When RuC<sub>4</sub>O<sub>4</sub>I<sub>2</sub> in C2/c is calculated with r²SCAN+rVV10, the field gradient Vzz (Ru) is -5.60 ×10²¹ V/m², the field gradient's asymmetry (Ru) is 0.31, the quadrupole coupling size (Ru) is 62.3 MHz, the highest NQR line (Ru) is 18.4 MHz, the field gradient Vzz (I) is 74.5 ×10²¹ V/m² and the field gradient's asymmetry (I) is 0.10.
When Ag3OF in C2/m is calculated with r²SCAN, the field gradient Vzz (O) is 1.88 ×10²¹ V/m², the field gradient's asymmetry (O) is 0.88, the quadrupole coupling size (O) is 1.16 MHz, the highest NQR line (O) is 0.313 MHz, the field gradient Vzz (F) is -4.29 ×10²¹ V/m² and the field gradient's asymmetry (F) is 0.75.
When La<sub>2</sub>Pd<sub>4</sub>AuP<sub>3</sub> in P-4m2 is calculated with r²SCAN, the field gradient Vzz (La) is 1.09 ×10²¹ V/m², the quadrupole coupling size (La) is 5.44 MHz and the highest NQR line (La) is 1.15 MHz.
We ran r²SCAN on AgMnCrS<sub>4</sub> in Imma and found that its field gradient Vzz (Cr) is -1.37 ×10²¹ V/m², its field gradient's asymmetry (Cr) is 0.84, its quadrupole coupling size (Cr) is 4.95 MHz and its highest NQR line (Cr) is 2.75 MHz.
We ran r²SCAN on Pd<sub>2</sub>Sn<sub>8</sub>Sb in P1 and found that its field gradient Vzz (Sb) is 8.59 ×10²¹ V/m², its field gradient's asymmetry (Sb) is 0.74, its quadrupole coupling size (Sb) is 113 MHz and its highest NQR line (Sb) is 31.2 MHz.
We ran r²SCAN on CuGaSeS in Cc and found that its field gradient Vzz (Cu) is 1.84 ×10²¹ V/m², its field gradient's asymmetry (Cu) is 0.62, its quadrupole coupling size (Cu) is 9.78 MHz, its highest NQR line (Cu) is 5.19 MHz, its field gradient Vzz (Ga) is -0.50 ×10²¹ V/m² and its field gradient's asymmetry (Ga) is 0.33.
We ran r²SCAN on CaAg(SeO<sub>4</sub>)<sub>2</sub> in C2/m and found that its field gradient Vzz (Se) is 0.94 ×10²¹ V/m² and its field gradient's asymmetry (Se) is 0.59.
When La<sub>3</sub>Mg<sub>3</sub>Pt<sub>2</sub>Au in P-62m is calculated with r²SCAN, the field gradient Vzz (La) is -4.96 ×10²¹ V/m², the quadrupole coupling size (La) is 24.7 MHz, the highest NQR line (La) is 5.26 MHz, the field gradient Vzz (Mg) is 0.57 ×10²¹ V/m² and the field gradient's asymmetry (Mg) is 0.63.
We ran r²SCAN+rVV10 on C<sub>14</sub>H<sub>16</sub>NiO<sub>2</sub>P<sub>2</sub>Se<sub>4</sub> in P-1 and found that its field gradient Vzz (Ni) is -18.6 ×10²¹ V/m², its field gradient's asymmetry (Ni) is 0.04, its quadrupole coupling size (Ni) is 73.0 MHz, its highest NQR line (Ni) is 36.5 MHz, its field gradient Vzz (P) is 4.92 ×10²¹ V/m² and its field gradient's asymmetry (P) is 0.88.
When CuPdSe in C2/m is calculated with r²SCAN, the field gradient Vzz (Cu) is -3.10 ×10²¹ V/m², the field gradient's asymmetry (Cu) is 0.59, the quadrupole coupling size (Cu) is 16.5 MHz, the highest NQR line (Cu) is 8.72 MHz, the field gradient Vzz (Se) is 6.08 ×10²¹ V/m² and the field gradient's asymmetry (Se) is 0.50.
When Mg<sub>5</sub>AgIn in P4/mmm is calculated with r²SCAN, the field gradient Vzz (Ag) is 3.34 ×10²¹ V/m², the field gradient's asymmetry (Ag) is 0.00, the field gradient Vzz (In) is 6.07 ×10²¹ V/m², the field gradient's asymmetry (In) is 0.00, the quadrupole coupling size (In) is 113 MHz and the highest NQR line (In) is 18.9 MHz.
We ran r²SCAN on Sc<sub>3</sub>OsO in Cmcm and found that its field gradient Vzz (O) is 2.05 ×10²¹ V/m², its field gradient's asymmetry (O) is 0.60, its quadrupole coupling size (O) is 1.27 MHz and its highest NQR line (O) is 0.359 MHz.
We ran r²SCAN on ordered IrIn<sub>0.5</sub>Ga<sub>0.5</sub> in P4/mmm and found that its field gradient Vzz (In) is -5.07 ×10²¹ V/m², its field gradient's asymmetry (In) is 0.00, its quadrupole coupling size (In) is 94.6 MHz, its highest NQR line (In) is 15.8 MHz, its field gradient Vzz (Ga) is -1.67 ×10²¹ V/m² and its field gradient's asymmetry (Ga) is 0.00.
When FeCo<sub>14</sub>Ge in P4/mmm is calculated with r²SCAN, the field gradient Vzz (Fe) is 0.18 ×10²¹ V/m², the field gradient's asymmetry (Fe) is 0.00, the field gradient Vzz (Ge) is 0.89 ×10²¹ V/m², the field gradient's asymmetry (Ge) is 0.00, the quadrupole coupling size (Ge) is 4.20 MHz and the highest NQR line (Ge) is 0.701 MHz.
We ran r²SCAN on SrIrSiO6 in P312 and found that its field gradient Vzz (Sr) is -7.92 ×10²¹ V/m², its field gradient's asymmetry (Sr) is 0.01, its quadrupole coupling size (Sr) is 58.4 MHz and its highest NQR line (Sr) is 9.74 MHz.
When Hf<sub>2</sub>CuC in Cmcm is calculated with r²SCAN, the field gradient Vzz (Cu) is -3.40 ×10²¹ V/m², the field gradient's asymmetry (Cu) is 0.84, the quadrupole coupling size (Cu) is 18.1 MHz, the highest NQR line (Cu) is 10.1 MHz, the field gradient Vzz (C) is -0.19 ×10²¹ V/m² and the field gradient's asymmetry (C) is 0.32.